Calculated properties

Q: What does MACE-MPA-0 (machine-learned potential) give for AsNY<sub>2</sub> (P4/mmm) (at a pressure of 10 GPa)?
A: The lowest zone-center optical phonon frequency (negative if imaginary) is -196.1 1/cm.

Q: What does PET-OMAD-S (machine-learned potential) give for Mg<sub>3</sub>SnTe<sub>4</sub> (I-42m)?
A: The lowest zone-center optical phonon frequency (negative if imaginary) is 45.13 1/cm.

Task: estimate the PET-MAD-S 1.6 (machine-learned potential) result for CN<sub>4</sub>Si<sub>2</sub> (Aea2) (-2.4% [100] uniaxial strain).
Answer: lowest zone-center optical phonon frequency (negative if imaginary) 107.6 1/cm

Q: What does HSEsol give for 2H-AlCuO<sub>2</sub>?
A: The lowest zone-center optical phonon frequency (negative if imaginary) is 71.57 1/cm.

Q: What does r2SCAN give for Mg<sub>2</sub>O<sub>4</sub>Si (I-42d)?
A: The lowest zone-center optical phonon frequency (negative if imaginary) is 92.11 1/cm, the direction-averaged lattice contribution to the thermal conductivity at 300 K is 11.03 W/(m·K), the κ<sub>ph</sub>(300 K) perpendicular to the c axis is 10.75 W/(m·K), the lattice thermal conductivity κ<sub>L</sub> along c at 300 K is 11.58 W/(m·K) and the κ<sub>l</sub>,avg (300 K, no isotope scattering) is 11.14 W/(m·K).
Experimentally, Mg2O4Si (forsterite, Pnma) has a thermal conductivity of 3.3 W/(m K) (ceramic), a thermal conductivity of 5.12 W/(m K) and a thermal conductivity of 3 W/(m K) (ceramic, 298 K).

Q: What does r2SCAN give for Co<sub>4</sub>Cu<sub>3</sub>Ti (I4/mmm) (remark: doubtful)?
A: The lowest zone-center optical phonon frequency (negative if imaginary) is 135.1 1/cm.

Task: estimate the PBEsol result for Cu<sub>3</sub>V (Pm-3m).
Answer: lowest zone-center optical phonon frequency (negative if imaginary) 168.2 1/cm

Task: estimate the r2SCAN result for ordered Mg<sub>0.5</sub>Hg<sub>0.5</sub>S (P3m1).
Answer: lowest zone-center optical phonon frequency (negative if imaginary) 21.47 1/cm

Task: estimate the PBEsol+U result for cubic perovskite BaMoO<sub>3</sub> (Pm-3m) (+3.6% (001) biaxial strain, out-of-plane dimension fixed).
Answer: lowest zone-center optical phonon frequency (negative if imaginary) 109.9 1/cm

Task: estimate the PET-MAD-S 1.6 (machine-learned potential) result for Cl<sub>6</sub>Na<sub>2</sub>SnZn (R3).
Answer: lowest zone-center optical phonon frequency (negative if imaginary) 62.36 1/cm

Q: What does PET-MAD-S 1.6 (machine-learned potential) give for BaLa<sub>3</sub>Te<sub>4</sub> (Cmmm)?
A: The lowest zone-center optical phonon frequency (negative if imaginary) is -68.77 1/cm.

Q: What does HSE06 give for Ag<sub>2</sub>BiSbSe<sub>4</sub> (P2/m)?
A: The lowest zone-center optical phonon frequency (negative if imaginary) is -42.82 1/cm.

Task: estimate the r2SCAN result for HgK<sub>2</sub>Se<sub>2</sub> (I4/mmm).
Answer: lowest zone-center optical phonon frequency (negative if imaginary) 10.71 1/cm

Task: estimate the PET-OMAD-S (machine-learned potential) result for MoPt<sub>3</sub>Ru<sub>3</sub>Ta (P-6m2).
Answer: lowest zone-center optical phonon frequency (negative if imaginary) 101.3 1/cm

Q: What does r2SCAN give for Bi<sub>3</sub>Ga<sub>4</sub>In<sub>2</sub>P<sub>3</sub> (P3m1)?
A: The lowest zone-center optical phonon frequency (negative if imaginary) is 20.31 1/cm.

Q: What does HSE06 give for Cu<sub>2</sub>InMg<sub>3</sub> (P4/mmm)?
A: The lowest zone-center optical phonon frequency (negative if imaginary) is 66.51 1/cm.

Task: estimate the PET-MAD-S 1.6 (machine-learned potential) result for Ge<sub>2</sub>HfO<sub>8</sub>Si (Cmmm).
Answer: lowest zone-center optical phonon frequency (negative if imaginary) 97.20 1/cm

Task: estimate the rVV10 result for Br<sub>6</sub>CaSr<sub>2</sub> (R-3m).
Answer: lowest zone-center optical phonon frequency (negative if imaginary) 20.30 1/cm

Q: What does HSE06 give for ordered Zn<sub>2</sub>Se<sub>0.5</sub>S<sub>0.5</sub>Po (I-4)?
A: The lowest zone-center optical phonon frequency (negative if imaginary) is 52.19 1/cm.

Q: What does r2SCAN give for As<sub>2</sub>K<sub>3</sub>Na<sub>6</sub>P (Immm) ((010)-plane biaxial strain: +3%)?
A: The lowest zone-center optical phonon frequency (negative if imaginary) is 37.99 1/cm.

Q: What does PET-MAD-S 1.6 (machine-learned potential) give for ordered Sn<sub>0.25</sub>Si<sub>0.125</sub>Ge<sub>0.625</sub> (Cm) ((001)-plane biaxial strain: +1%)?
A: The lowest zone-center optical phonon frequency (negative if imaginary) is 52.36 1/cm.

Task: estimate the r2SCAN result for AlLaZn (Imm2) ((001)-plane biaxial strain: -2%).
Answer: lowest zone-center optical phonon frequency (negative if imaginary) 65.21 1/cm

Q: What does PBEsol give for SrCaNBr (P-3m1)?
A: The lowest zone-center optical phonon frequency (negative if imaginary) is 51.33 1/cm, the ⟨ε<sub>∞</sub>⟩ is 5.131, the static refractive index n(0) averaged over directions is 2.265 and the linear birefringence (e-ray index minus o-ray index) is -0.037.

Task: estimate the SevenNet-l3i5 (machine-learned potential) result for Sr2CdO3 (Imm2).
Answer: lowest zone-center optical phonon frequency (negative if imaginary) 87.41 1/cm

Task: estimate the r2SCAN result for PtS (P4<sub>2</sub>/mmc) (+1% [100] uniaxial strain).
Answer: lowest zone-center optical phonon frequency (negative if imaginary) 108.1 1/cm, direction-averaged lattice contribution to the thermal conductivity at 300 K 73.91 W/(m·K), κ<sub>ph</sub>(300 K) perpendicular to the c axis 76.08 W/(m·K), lattice thermal conductivity κ<sub>L</sub> along c at 300 K 69.56 W/(m·K) and κ<sub>l</sub>,avg (300 K, no isotope scattering) 77.73 W/(m·K)

Task: estimate the PBEsol result for Mg4SeTe3 (R3m).
Answer: lowest zone-center optical phonon frequency (negative if imaginary) 29.06 1/cm

Q: What does PBEsol give for cubic F<sub>6</sub>MnZr ((001)-plane biaxial strain: -1%)?
A: The lowest zone-center optical phonon frequency (negative if imaginary) is -51.30 1/cm.

Q: What does HSE06 give for BaGe<sub>2</sub>LaZn<sub>2</sub> (P-3m1)?
A: The lowest zone-center optical phonon frequency (negative if imaginary) is 69.41 1/cm.

Task: estimate the PBEsol result for Cs<sub>2</sub>F<sub>6</sub>NaTl (Fm-3m).
Answer: lowest zone-center optical phonon frequency (negative if imaginary) 64.28 1/cm, ⟨ε<sub>∞</sub>⟩ 2.498, static refractive index n(0) averaged over directions 1.580 and linear birefringence (e-ray index minus o-ray index) 0.000

Q: What does MACE-MPA-0 (machine-learned potential) give for ordered In<sub>0.4</sub>Al<sub>0.6</sub>As (R-3m)?
A: The lowest zone-center optical phonon frequency (negative if imaginary) is 48.27 1/cm.

Q: What does HSE06 give for Ca<sub>2</sub>S<sub>3</sub>Y (P-3m1) (+3% [0001] uniaxial strain)?
A: The lowest zone-center optical phonon frequency (negative if imaginary) is 113.8 1/cm.

Task: estimate the PBEsol result for CoSi<sub>2</sub>WZr (I-4m2) (+3% (110) biaxial strain, out-of-plane dimension fixed).
Answer: lowest zone-center optical phonon frequency (negative if imaginary) 85.21 1/cm